Simulation summary

Y₂MnRh₃Ge₄ (P4̄m2, no. 115) was studied in r2SCAN, where its cell volume (Z = 1) equals 177.5 Å³ and its volume per atom equals 17.75 Å³.

Within rev-vdW-DF2, Zn₃GaAlO₆ (R3m, no. 160) is found to have a cell volume (hexagonal axes) of 365.4 Å³ and a number of formula units Z of 3.